| Compound | Space group | System | Method | Remark | Highest zone-center phonon [cm⁻¹] |
|---|---|---|---|---|---|
| MgSnO3 | #63 | - | HSE06 | without LO-TO splitting | 692 |
| LiNaSO4 | #82 | - | r²SCAN | without LO-TO splitting | 1116 |
| Pb4CdSTe4 | #160 | +1.2% shear strain between [11-20] and [1-100] | r²SCAN | without LO-TO splitting | 189 |
| Y3Au3Ag3Al2Ga | #44 | - | PET-MAD-S 1.6 (machine-learned potential) | without LO-TO splitting | 217 |
| In3BN4 | #44 | - | PET-OMat-S (machine-learned potential) | without LO-TO splitting | 1426 |
| Nb3GaC2 | P63/mmc | - | HSE06 | without LO-TO splitting | 670 |
| cubic Rb2TeBr6 | - | - | r2SCAN+rVV10 | has imaginary modes; without LO-TO splitting | 196 |
| BaPt2Al2 | #139 | - | SevenNet-l3i5 (machine-learned potential) | without LO-TO splitting | 271 |